r2SCAN + spin-orbit coupling predicts that tetragonal YCr4Fe8 (I4/mmm, #139) has an anisotropy energy E_ani of 0.058 meV per magnetic atom, a κ (magnetic hardness) of 0.85, a theoretical (BH)_max of 226 kJ/m³ and a spin magnetization of 1.07 T.